First-principles data

We ran r2SCAN on NbNiGe (Pnma) and found that its mean α$_{L}$ (100 K) is 5.1 10⁻⁶/K, its mean α$_{L}$ (200 K) is 7.9 10⁻⁶/K, its mean α$_{L}$ (300 K) is 8.7 10⁻⁶/K, its mean α$_{L}$ (400 K) is 9.0 10⁻⁶/K, its mean α$_{L}$ (500 K) is 9.2 10⁻⁶/K and its mean α$_{L}$ (700 K) is 9.4 10⁻⁶/K. We ran r2SCAN on layered hexagonal MoMgN$_{2}$ and found that its mean α$_{L}$ (100 K) is 1.3 10⁻⁶/K, its mean α$_{L}$ (200 K) is 3.9 10⁻⁶/K, its mean α$_{L}$ (300 K) is 5.6 10⁻⁶/K, its mean α$_{L}$ (400 K) is 6.5 10⁻⁶/K, its mean α$_{L}$ (500 K) is 7.0 10⁻⁶/K and its mean α$_{L}$ (700 K) is 7.5 10⁻⁶/K. We ran r2SCAN+rVV10 on Ba2S3 (I41md) and found that its mean α$_{L}$ (100 K) is 16.1 10⁻⁶/K, its mean α$_{L}$ (200 K) is 19.6 10⁻⁶/K, its mean α$_{L}$ (300 K) is 20.0 10⁻⁶/K, its mean α$_{L}$ (400 K) is 21.0 10⁻⁶/K and its mean α$_{L}$ (500 K) is 21.0 10⁻⁶/K. We ran r2SCAN on SnZn$_{2}$O$_{4}$ (P4$_{1}$22) and found that its mean α$_{L}$ (100 K) is 2.5 10⁻⁶/K, its mean α$_{L}$ (200 K) is 5.5 10⁻⁶/K, its mean α$_{L}$ (300 K) is 7.1 10⁻⁶/K, its mean α$_{L}$ (400 K) is 7.9 10⁻⁶/K, its mean α$_{L}$ (500 K) is 8.4 10⁻⁶/K and its mean α$_{L}$ (700 K) is 8.8 10⁻⁶/K. When Mn5SiB2 (I4/mcm) is calculated with r2SCAN, the mean α$_{L}$ (1000 K) is 13.3 10⁻⁶/K and the mean α$_{L}$ (1300 K) is 13.5 10⁻⁶/K. We ran r2SCAN on MnCr2S4 (C2/m) and found that its mean α$_{L}$ (100 K) is 5.8 10⁻⁶/K, its mean α$_{L}$ (200 K) is 9.7 10⁻⁶/K, its mean α$_{L}$ (300 K) is 11.0 10⁻⁶/K, its mean α$_{L}$ (400 K) is 11.5 10⁻⁶/K, its mean α$_{L}$ (500 K) is 11.7 10⁻⁶/K and its mean α$_{L}$ (700 K) is 12.0 10⁻⁶/K.